Computed values

WN2 (space group P-6m2) by r2SCAN → theoretical density 12.32 g/cm^3, energy relative to competing phases 108 meV per atom, crystal binding energy relative to isolated atoms 6.21 eV atom⁻¹; vs experiment: WN2 (phase not stated): density 7.7 g/cm³ (298 K)
FeSc2Te4 (space group Pm) by r²SCAN+rVV10 → theoretical density 5.38 g/cm^3, crystal binding energy relative to isolated atoms 4.30 eV atom⁻¹
Y12Co6Te (space group Im-3) by r2SCAN → theoretical density 5.54 g/cm^3, energy relative to competing phases 31 meV per atom, crystal binding energy relative to isolated atoms 4.43 eV atom⁻¹, density of states at the Fermi level 0.57 per eV per atom
CuAsO3 (space group R-3) by r2SCAN (remark: elastically unstable) → theoretical density 5.89 g/cm^3